Calculated properties

| Formula | Symmetry | Functional | Remark | Result |
|---|---|---|---|---|
| η-Mn3N2 | I4/mmm | r2SCAN | - | net moment 0.00 μB/formula unit |
| F6 Hf1 In2 | P3̄m1 | PBE | - | net magnetic moment 0.00 μB per formula unit |
| ErAu5 | F-43m | PBEsol+SOC | another spin order may be lower | total magnetic moment per formula unit 2.32 μB |
| Pb2RuTaO6 | P4/mmm | OFR2 | another spin order may be lower | net magnetic moment 1.01 μB per formula unit |
| RbBaHfTaO6 | Cmcm | r2SCAN | - | net magnetic moment 0.00 μB/formula unit |
| Am2Br5 | P21/m | r²SCAN+rVV10 | - | magnetic moment per formula unit 13.00 μB |
| Ge1 O5 Sn1 Sr1 | C2/c | HSE06 | - | magnetic moment 0.00 μB/formula unit |
| SrHf2N3 | C2/m | r2SCAN | - | net magnetic moment 0.00 μB per formula unit |